| Formula | Space group | Method | Isotropic Eliashberg T_c (r2SCAN, SOC-corrected where applicable) [K] |
|---|---|---|---|
| intermetallic NiCu3 | Pm-3m, cubic | isotropic Eliashberg theory in r2SCAN | 0.0 |
| intermetallic Ca6Pd2Ag | P-31m, trigonal | isotropic Eliashberg theory in r2SCAN | 0.0 |